Calculated properties

compound  space group  system  method  remark  specific surface energy [J/m^2]
monoclinic Sr2V3O9  Cc, No. 9  (20-1) face  r²SCAN+U+rVV10  may be polar  0.9
orthorhombic Sr2CdAs2  Cmc21, No. 36  (010) face  r²SCAN+rVV10  -  0.9
orthorhombic Ca3Pt4Si4  Immm, No. 71  (010) face, Ca3Pt4Si4-terminated, with Ca3Pt4Si4 beneath  DFT (r2SCAN)  -  1.1
orthorhombic dysprosium orthogallate  Pnma, No. 62  (120) face  DFT (r2SCAN)  -  1.6
hexagonal LuRu3B2  P6/mmm, No. 191  (11-21) face  DFT (r2SCAN)  -  2.3
monoclinic Ca3PdCu  P21/m, No. 11  (010) face, film thickness 4.2 Å  GAM  doubtful: it includes the strain energy of another functional's geometry  0.6
orthorhombic CoBe2  Cmcm, No. 63  (001) face, without spin polarization  DFT (r2SCAN)  -  2.8
orthorhombic PaTaC2  Pnma, No. 62  (103) face  DFT (r2SCAN)  -  2.6
1T-lithium vanadium disulfide  -  (10-11) face, terminated by a half-occupied layer of Li, with S beneath  DFT (r2SCAN)  -  0.6
tetragonal In2GaP2Sb  I-4m2, No. 119  (100) face, film thickness 10.5 Å  PBEsol+D3(BJ)  doubtful: it includes the strain energy of another functional's geometry  0.8
HfNb2Cu  P4/nmm  (104) surface  DFT (r2SCAN)  -  2.0
rhombohedral LiMg4SbTe3  R3m, No. 160  (01-11) face  r²SCAN+rVV10  -  0.6
orthorhombic Zr3Fe4Si4  Immm, No. 71  (001) face  DFT (r2SCAN)  -  2.1
hexagonal Hf2GaN  P63/mmc, No. 194  (10-11) face  r²SCAN+rVV10  -  2.1
cubic MnZn2  Fd-3m, No. 227  (110) face  DFT (r2SCAN)  -  1.4
orthorhombic La2RuCN2  Immm, No. 71  (112) face  r²SCAN+rVV10  -  0.7